First-principles data

When zinc-blende InP (F-43m) (-2.25% biaxial strain in the (110) plane) is calculated with r²SCAN+D3(BJ), the calculated E_g (direct) is 1.040 eV. In the lab, unstrained InP (zincblende, F-43m) shows a band gap of 1.34 eV (298 K, direct).
When a film of Fm3̄m Ni(111) on P4₂/mnm CoF₂(110) is calculated with r²SCAN+rVV10 (remark: this method failed a lab check: work of separation), the work of separation (WoS) is 0.98 J m⁻².
We ran r2SCAN meta-GGA on YMgPt₂ (P4/mmm) and found that its unscreened intraband plasma energy is 6.34 eV, its unscreened plasma energy (minimum over polarisation directions) is 6.12 eV, its lowest plasmon energy ħω_pl is 10.21 eV, its LSPR quality factor −ε′/ε″ (λ = 633 nm) is 0.71, its solar energy absorption of an opaque layer is 32 % and its T_vis of a 10 nm film is 31 %.
We ran r2SCAN meta-GGA on inverse perovskite Ti₃InN and found that its average linear thermal expansion coefficient at 1000 K is 5.8 ×10⁻⁶ K⁻¹ and its average linear thermal expansion coefficient at 1300 K is 5.6 ×10⁻⁶ K⁻¹.
We ran Boltzmann equation in r²SCAN on NaCu₃O₂ (Ibam) and found that its r2SCAN BTE coherent share of κ_lat at 300 K is 6.43 %, its ratio of largest to smallest principal lattice thermal conductivity at 300 K from the phonon Boltzmann equation at the r²SCAN level is 1.94, its r2SCAN phonon thermal conductivity κ_ph in the direction of poorest heat conduction at 300 K is 2.78 W/(m K), its r2SCAN Boltzmann-equation mean phonon linewidth relative to frequency at 300 K is 2.31 % and its orientation-averaged phonon thermal conductivity at 300 K from r²SCAN Boltzmann transport calculations is 4.20 W/(m K).
We ran G0W0+BSE on a (001) slab of Ca₂MgS₃ (Immm) (11.6 Å film) and found that its lowest direct exciton binding energy is 0.778 eV and its optical gap (lowest bright exciton) is 3.165 eV.
When ZrNbNiP (P2₁/m) is calculated with r2SCAN meta-GGA, the reflectivity for light of wavelength 450 nm is 48 %, the reflectivity for light of wavelength 550 nm is 49 %, the reflectivity for light of wavelength 633 nm is 49 % and the reflectivity for light of wavelength 650 nm is 49 %.
We ran r2SCAN meta-GGA on Sr₆AgIn (I4/mmm) (-0.75% uniaxial strain along [110]) and found that its DOS within ~0.2 eV of E_F is 0.968 states/eV per atom, its ΔE vs. the undeformed cell is 0.237 meV per atom and its σ_uniaxial (tensile > 0) is -0.173 GPa.
We ran r2SCAN meta-GGA on amorphous Fe₃₉Co₂₅P₂₀B₁₆ (remark: a learned potential made the glass) and found that its mass density ρ_m is 7.02 g cm⁻³.
We ran r2SCAN meta-GGA on Li₃Mg₂PuO₆ (C2/m) and found that its n-type DOS effective mass is 22 m0, its effective DOS N_c (T = 300 K) is 2.5e+21 cm^-3, its CB1–CB2 separation within the CBM spin channel is 0.40 eV, its m_h is 12 m0, its hole DOS mass m_dh is 9.3 m0 and its valence band effective density of states N_v at 300 K is 7.1e+20 cm^-3.
We ran r2SCAN meta-GGA on Ir2PtCu (P4/mmm) and found that its volume per atom is 14 Å^3/atom.
When Ta₂PtPd (Cmmm) (+1.5% biaxial strain in the (001) plane, other dimensions held) is calculated with BEEF-vdW (remark: without LO-TO splitting), the maximum zone-center phonon frequency (no LO-TO splitting) is 178 1/cm.
When electrons in Sc2OSe2 (C2/m) is calculated with r²SCAN + spin-orbit coupling, the maximum power factor divided by relaxation time at 300 K is 6.4 ×10¹⁰ W/(m K² s), the maximum power factor divided by relaxation time at 600 K is 17 ×10¹⁰ W/(m K² s) and the maximum power factor divided by relaxation time at 900 K is 28 ×10¹⁰ W/(m K² s).
We ran r²SCAN+rVV10 on WMo3Se2S6 (P-6m2) (remark: without LO-TO splitting) and found that its maximum zone-center phonon frequency (no LO-TO splitting) is 467 1/cm.
We ran r2SCAN meta-GGA on AlPO₄ (P1̄) and found that its m_e* along a is 0.59 m0, its conduction-band effective mass at 4° from [011̄] is 0.69 m0 and its conduction-band effective mass at 6° from [011] is 0.77 m0.
We ran r²SCAN+rVV10 on a (100) slab of ZnInGaSe₄ (I4̄) (top layer 2 Se, then ZnInGa) and found that its energy of occupied surface states above the valence band maximum is 0.53 eV and its average surface stress (f_xx + f_yy)/2 (positive in tension) is 0.2 N/m.